When Ti4NiAg (P4/mmm) is calculated with MACE-MPA-0 (machine-learned potential), the highest zone-centre vibration of the computed cell is 295.8 cm⁻¹. We ran HSE12 on RbKCd2As2 (P-3m1) (same cell size and shape as RbKCd2P2) and found that its theoretical smallest direct gap is 0.992 eV. When BaTeF6 (Fdd2) is calculated with r2SCAN meta-GGA, the nearest neighbours (Te–F) is 1.90 Å and the nearest neighbours (Ba–F) is 2.59 Å. We ran DFT (PBEsol) on Ni5Ge3 (C2/c) and found that its plasma energy is 3.5 eV, its root mean square Fermi speed is 0.30 ×10⁶ m/s, its coupling weighted logarithmic mean phonon energy is 14 meV, its coupling weighted root mean square phonon energy is 18 meV, its lambda times mean square phonon energy is 120 meV² and its phonon energy below which half of lambda lies is 14 meV.